Simulation summary

- spinel MgV2O4 (Fd-3m): r2SCAN meta-GGA tensile strain at the peak stress 26 %, ideal tensile strength along a cube axis 32.9 GPa